Calculated properties

CaGe₄O₁₂Y₂ in Cmme, for T = 600 K
functional: r2SCAN meta-GGA
lattice thermal conductivity: 1.9 W/(m K)
isotopically pure lattice thermal conductivity: 2.0 W/(m K)
lattice thermal conductivity in 100 nm grains: 1.7 W/(m K)
lattice thermal diffusivity: 0.69 mm²/s
isochoric heat capacity: 2.82 MJ/(m³ K)
heat capacity weighted anharmonic linewidth percent of frequency: 5.0

lanthanum yttrium sulfide (LaYS₃) in P2₁/m, for T = 600 K
functional: r2SCAN meta-GGA
lattice thermal conductivity (a): 0.75 W/(m K)
lattice thermal conductivity (b): 1.4 W/(m K)
lattice thermal conductivity (c): 0.88 W/(m K)

CrLaSe₃ in Pnma, for T = 300 K
functional: r2SCAN meta-GGA
lattice thermal conductivity: 3.1 W/(m K)
isotopically pure lattice thermal conductivity: 3.2 W/(m K)
lattice thermal conductivity in 100 nm grains: 2.4 W/(m K)
lattice thermal diffusivity: 1.8 mm²/s
isochoric heat capacity: 1.73 MJ/(m³ K)
heat capacity weighted anharmonic linewidth percent of frequency: 0.97

Gd5O4(SeO3)2Br3 in C2/m, at 300 K
functional: r2SCAN meta-GGA
lattice thermal conductivity (a): 1.0 W/(m K)
lattice thermal conductivity (b): 1.4 W/(m K)
lattice thermal conductivity (c): 0.58 W/(m K)

B₂Fe₃O₆ in Pnnm, for T = 300 K
functional: r²SCAN+U
lattice thermal conductivity (a): 5.2 W/(m K)
lattice thermal conductivity (b): 4.5 W/(m K)
lattice thermal conductivity (c): 4.2 W/(m K)

niobium phosphide (NbP) in I4₁md, for T = 300 K
functional: r2SCAN meta-GGA
remark: metallic, and in good metals electrons carry most of the heat; the lattice part leaves out scattering by electrons, so may be too high
lattice thermal conductivity (a): 58 W/(m K)
lattice thermal conductivity (b): 58 W/(m K)
lattice thermal conductivity (c): 39 W/(m K)

ZnFe2F6 in P42/mnm, at 300 K
functional: r²SCAN+U
lattice thermal conductivity: 7.0 W/(m K)
isotopically pure lattice thermal conductivity: 7.0 W/(m K)
lattice thermal conductivity in 100 nm grains: 5.4 W/(m K)
lattice thermal diffusivity: 2.3 mm²/s
isochoric heat capacity: 2.99 MJ/(m³ K)
heat capacity weighted anharmonic linewidth percent of frequency: 3.0

In₇Te₁₀ in R32, for T = 600 K
functional: r²SCAN+rVV10
lattice thermal conductivity: 0.31 W/(m K)
isotopically pure lattice thermal conductivity: 0.31 W/(m K)
lattice thermal conductivity in 100 nm grains: 0.25 W/(m K)
lattice thermal diffusivity: 0.27 mm²/s
isochoric heat capacity: 1.13 MJ/(m³ K)
heat capacity weighted anharmonic linewidth percent of frequency: 6.6

O₇P₂Pd in P2₁/c, for T = 300 K
functional: r2SCAN meta-GGA
lattice thermal conductivity (a): 6.0 W/(m K)
lattice thermal conductivity (b): 5.7 W/(m K)
lattice thermal conductivity (c): 8.7 W/(m K)

CaGa2As2 in R-3m, at 600 K
functional: r2SCAN meta-GGA
lattice thermal conductivity (a): 4.0 W/(m K)
lattice thermal conductivity (b): 4.0 W/(m K)
lattice thermal conductivity (c): 3.4 W/(m K)

beta-sodium gallate, for T = 600 K
functional: r2SCAN meta-GGA
lattice thermal conductivity (a): 3.9 W/(m K)
lattice thermal conductivity (b): 5.0 W/(m K)
lattice thermal conductivity (c): 4.7 W/(m K)

VO in Pmmn, at 600 K
functional: r²SCAN+U
lattice thermal conductivity (a): 31 W/(m K)
lattice thermal conductivity (b): 26 W/(m K)
lattice thermal conductivity (c): 23 W/(m K)

BeSe₂Zn in Pna2₁, for T = 300 K
functional: r2SCAN meta-GGA
lattice thermal conductivity: 15 W/(m K)
isotopically pure lattice thermal conductivity: 16 W/(m K)
lattice thermal conductivity in 100 nm grains: 6.1 W/(m K)
lattice thermal diffusivity: 8.4 mm²/s
isochoric heat capacity: 1.84 MJ/(m³ K)
heat capacity weighted anharmonic linewidth percent of frequency: 0.60

MgO₆Si₂Zn in C2/c, for T = 600 K
functional: r2SCAN meta-GGA
lattice thermal conductivity: 3.7 W/(m K)
isotopically pure lattice thermal conductivity: 3.8 W/(m K)
lattice thermal conductivity in 100 nm grains: 3.2 W/(m K)
lattice thermal diffusivity: 1.1 mm²/s
isochoric heat capacity: 3.32 MJ/(m³ K)
heat capacity weighted anharmonic linewidth percent of frequency: 3.6

green phase Y211, for T = 300 K
functional: r2SCAN meta-GGA
lattice thermal conductivity (a): 3.5 W/(m K)
lattice thermal conductivity (b): 4.6 W/(m K)
lattice thermal conductivity (c): 3.5 W/(m K)

EuPSe₃ in P2₁/c, for T = 600 K
functional: r²SCAN+rVV10
lattice thermal conductivity (a): 0.59 W/(m K)
lattice thermal conductivity (b): 0.63 W/(m K)
lattice thermal conductivity (c): 0.72 W/(m K)

lead arsenite (PbAs₂O₄) in P2₁/c, for T = 300 K
functional: r2SCAN meta-GGA
lattice thermal conductivity (a): 1.1 W/(m K)
lattice thermal conductivity (b): 0.92 W/(m K)
lattice thermal conductivity (c): 1.1 W/(m K)

ε-vanadyl phosphate in Cc, for T = 600 K
functional: r2SCAN meta-GGA
lattice thermal conductivity (a): 4.2 W/(m K)
lattice thermal conductivity (b): 2.0 W/(m K)
lattice thermal conductivity (c): 3.7 W/(m K)

Bi₂Se₄Sr in R-3m, for T = 300 K
functional: r²SCAN+rVV10
lattice thermal conductivity: 2.2 W/(m K)
isotopically pure lattice thermal conductivity: 2.2 W/(m K)
lattice thermal conductivity in 100 nm grains: 1.6 W/(m K)
lattice thermal diffusivity: 1.6 mm²/s
isochoric heat capacity: 1.37 MJ/(m³ K)
heat capacity weighted anharmonic linewidth percent of frequency: 2.7

Cr₄CuFeS₄Se₄ in F-43m, for T = 600 K
functional: r2SCAN meta-GGA
lattice thermal conductivity: 3.4 W/(m K)
isotopically pure lattice thermal conductivity: 3.4 W/(m K)
lattice thermal conductivity in 100 nm grains: 2.3 W/(m K)
lattice thermal diffusivity: 1.6 mm²/s
isochoric heat capacity: 2.13 MJ/(m³ K)
heat capacity weighted anharmonic linewidth percent of frequency: 3.6

CrMgO₈P₂Sr in P-1, for T = 300 K
functional: r²SCAN+U
lattice thermal conductivity (a): 2.0 W/(m K)
lattice thermal conductivity (c): 1.8 W/(m K)

NaGdMgWO6 in P21, at 600 K
functional: r2SCAN meta-GGA
lattice thermal conductivity: 2.2 W/(m K)
isotopically pure lattice thermal conductivity: 2.2 W/(m K)
lattice thermal conductivity in 100 nm grains: 1.9 W/(m K)
lattice thermal diffusivity: 0.67 mm²/s
isochoric heat capacity: 3.32 MJ/(m³ K)
heat capacity weighted anharmonic linewidth percent of frequency: 5.6

HfO₆V₂ in C2/m, for T = 600 K
functional: r²SCAN+U
lattice thermal conductivity: 3.7 W/(m K)
isotopically pure lattice thermal conductivity: 3.7 W/(m K)
lattice thermal conductivity in 100 nm grains: 3.0 W/(m K)
lattice thermal diffusivity: 1.3 mm²/s
isochoric heat capacity: 2.77 MJ/(m³ K)
heat capacity weighted anharmonic linewidth percent of frequency: 5.0

IO₆PbRb in P6₃22, for T = 300 K
functional: r2SCAN meta-GGA
lattice thermal conductivity: 2.6 W/(m K)
isotopically pure lattice thermal conductivity: 2.6 W/(m K)
lattice thermal conductivity in 100 nm grains: 1.9 W/(m K)
lattice thermal diffusivity: 1.5 mm²/s
isochoric heat capacity: 1.78 MJ/(m³ K)
heat capacity weighted anharmonic linewidth percent of frequency: 2.0